Calculated properties

Formula, Space group, Method, WF [eV]
Ru5PtGa6(123) surface, No. 71, RPBE, 4.6